Simulation summary

| formula | space group | functional | result |
|---|---|---|---|
| Li₂AgAsSe₄ | I4̄ | r2SCAN+rVV10 | E above hull 53 meV atom⁻¹; energy of cohesion 3.10 eV/atom; density ρ 4.37 g/cm^3 |
| Y₆C₂AsS₃ | C2/m | r²SCAN | Y–C nearest-neighbor distance 2.52 Å; Y–S nearest-neighbor distance 2.73 Å; Y–As nearest-neighbor distance 2.76 Å |
| Ba2AuP | Fm-3m | r2SCAN+rVV10 | bulk-to-shear modulus ratio 1.74; longitudinal speed of sound 3.33 km/s; shear sound velocity 1.90 km/s; mean sound speed 2.12 km/s; TD 203 K; minimum lattice thermal conductivity 0.41 W m⁻¹ K⁻¹ |
| Nb5Cr4Fe | P4/mmm | r2SCAN with spin–orbit coupling | local orbital moment on Fe for spin quantisation along the c axis 0.025 Bohr magnetons |